At the r²SCAN level, La₆Cu₆O₁₇ (P312, #149) (calculated at 300 K) shows a median mean free path Λ of thermal energy carriers of 41 nm, a thermal-conductivity-weighted median phonon group velocity of 2.7 km/s and a τ_median of heat-conducting phonons of 13 ps.
According to r²SCAN, Ba3CaRu2O9 (P-3m1) (at 600 K) has a median mean free path Λ of thermal energy carriers of 13 nm, a thermal-conductivity-weighted median phonon group velocity of 2.8 km/s and a τ_median of heat-conducting phonons of 4.2 ps.
According to r²SCAN, CsC₁₀ (Im3̄, #204) (calculated at 300 K) has a median mean free path Λ of thermal energy carriers of 21 nm, a thermal-conductivity-weighted median phonon group velocity of 1.4 km/s and a τ_median of heat-conducting phonons of 16 ps.
At the r²SCAN level, Ca2LaNbO6 (R3) (at 300 K) shows a median mean free path Λ of thermal energy carriers of 48 nm, a thermal-conductivity-weighted median phonon group velocity of 3.1 km/s and a τ_median of heat-conducting phonons of 11 ps.
According to r²SCAN, PdAs₂ (C2/c, #15) (calculated at 600 K) has a median mean free path Λ of thermal energy carriers of 65 nm, a thermal-conductivity-weighted median phonon group velocity of 2.4 km/s and a τ_median of heat-conducting phonons of 22 ps.
At the r2SCAN+U level, Na₃Li₃Fe₂F₁₂ (Ia3̄d, #230) (calculated at 300 K) shows a median mean free path Λ of thermal energy carriers of 10 nm, a thermal-conductivity-weighted median phonon group velocity of 2.7 km/s and a τ_median of heat-conducting phonons of 3.8 ps.
At the r²SCAN level, Gd₂Si₂O₇ (P2₁/c, #14) (calculated at 600 K) shows a median mean free path Λ of thermal energy carriers of 10 nm, a thermal-conductivity-weighted median phonon group velocity of 2.8 km/s and a τ_median of heat-conducting phonons of 3.4 ps.
According to r2SCAN+rVV10, Sr3Y2UP6 (C2/m) (at 300 K) has a median mean free path Λ of thermal energy carriers of 84 nm, a thermal-conductivity-weighted median phonon group velocity of 2.6 km/s and a τ_median of heat-conducting phonons of 31 ps.